Calculated properties

* 6H-Ba3SrTa2O9: r2SCAN highest phonon frequency 817 cm-1, mean phonon frequency 287 cm-1, Debye temperature of the mean phonon frequency 550 K, widest phonon gap 60 cm-1, zero point energy 53.3 meV/atom, isochoric specific heat at 298 K 0.306 J/(g K)